We ran r2SCAN + SOC on rhombohedral BiSbTe3 (space group R3m) (remark: The undoped crystal's own electrons and holes change the coefficient by 10 μV/K or more up to 10¹⁹ per cm³ at 300 K, up to 10²⁰ at 600 K and up to 10²⁰ at 900 K, and the second set's often at heavier doping and lower temperature too. Those values hang on the gap, and on giving electrons and holes the same relaxation time. r2SCAN usually makes a gap too narrow. HSE06 gives these bands a gap of 0.06 eV) and found that its undoped conductivity over relaxation time (a, 300 K) is 1.2 ×10¹⁸ per Ω m s, its undoped conductivity over relaxation time (a, 600 K) is 5.2 ×10¹⁸ per Ω m s, its undoped conductivity over relaxation time (a, 900 K) is 11 ×10¹⁸ per Ω m s, its undoped conductivity over relaxation time (c, 300 K) is 0.37 ×10¹⁸ per Ω m s, its undoped conductivity over relaxation time (c, 600 K) is 1.6 ×10¹⁸ per Ω m s and its undoped conductivity over relaxation time (c, 900 K) is 3.5 ×10¹⁸ per Ω m s.